Calculated properties

formula  space group  functional  result
LiNbO₂ (lithium niobite)  R3m  DFT-r2SCAN  unit-cell volume (hexagonal axes, 12 atoms) 115.4 Å³
Zr₆CuSn  Pm3̄  WC  unit-cell volume (Z = 1) 163.5 Å³